First-principles data

Calculations on Fm-3m Cu(111) on F-43m GaSb(111)B, fit 3 with r2SCAN+rVV10 (remark: this method failed a lab check: work of separation) yield a work of separation of 1.77 J/m².
Calculations on Cmce LaOS(201) on Fm-3m MgO(100) with r2SCAN+rVV10 yield a work of separation of 0.638 J/m², a minimum interfacial distance of 2.10 Å and a potential step due to the interface dipole of 0.0349 eV.